DFT results

r2SCAN meta-GGA run on Au5GaSb in P4/mmm finished: shear modulus G = 19.0 GPa, E-modulus = 53.9 GPa, Poisson ratio (ν) = 0.42, density = 14.3 g cm⁻³, modulus of hydrostatic compression = 108 GPa, universal anisotropy index A^U = 0.34
r2SCAN meta-GGA run on Sn2Sb2Se5 in P-3m1 finished: shear modulus G = 18 GPa, E-modulus = 44 GPa
r2SCAN meta-GGA run on Sr2Ag5Zn5 in Pmmm finished: shear modulus G = 27.0 GPa, E-modulus = 71.5 GPa, Poisson ratio (ν) = 0.32, density = 7.24 g cm⁻³, modulus of hydrostatic compression = 67.1 GPa, universal anisotropy index A^U = 0.07
r2SCAN meta-GGA run on BaCaRh2In4 in Amm2 finished: shear modulus G = 24.2 GPa, E-modulus = 63.6 GPa, Poisson ratio (ν) = 0.31, density = 7.26 g cm⁻³, modulus of hydrostatic compression = 53.7 GPa, universal anisotropy index A^U = 2.6
r2SCAN+U run on CuFe(PO4)2 in R3 finished: shear modulus G = 45.7 GPa, E-modulus = 123 GPa, Poisson ratio (ν) = 0.35, density = 3.64 g cm⁻³, modulus of hydrostatic compression = 131 GPa, universal anisotropy index A^U = 0.67
r2SCAN meta-GGA run on Ba2SrCu2 in P4/mbm finished: shear modulus G = 9.7 GPa, E-modulus = 25.0 GPa, Poisson ratio (ν) = 0.28, density = 4.58 g cm⁻³, modulus of hydrostatic compression = 18.9 GPa, universal anisotropy index A^U = 0.42
r2SCAN meta-GGA run on Rh2Zn in Cm finished: shear modulus G = 85.1 GPa, E-modulus = 226 GPa, Poisson ratio (ν) = 0.33, density = 11 g cm⁻³, modulus of hydrostatic compression = 216 GPa, universal anisotropy index A^U = 0.25
r2SCAN meta-GGA run on MgSeO3·3H2O in P213 finished: shear modulus G = 19 GPa, E-modulus = 49 GPa
r2SCAN meta-GGA run on NaCu4(AsO4)3 in C2/c finished: shear modulus G = 37.9 GPa, E-modulus = 98.9 GPa, Poisson ratio (ν) = 0.30, density = 4.77 g cm⁻³, modulus of hydrostatic compression = 69.1 GPa, universal anisotropy index A^U = 2.3
r2SCAN meta-GGA run on EuPd3 in Pm-3m finished: shear modulus G = 40.7 GPa, E-modulus = 109 GPa, Poisson ratio (ν) = 0.34, density = 10.9 g cm⁻³, modulus of hydrostatic compression = 113 GPa, universal anisotropy index A^U = 0.60
r2SCAN+rVV10 run on C15H12N6OPbS2 in P-1 finished: shear modulus G = 4.9 GPa, E-modulus = 13.2 GPa, Poisson ratio (ν) = 0.35, density = 2.20 g cm⁻³, modulus of hydrostatic compression = 12.3 GPa, universal anisotropy index A^U = 14
r2SCAN meta-GGA run on half-Heusler NbRuSb in F-43m finished: shear modulus G = 73 GPa, E-modulus = 194 GPa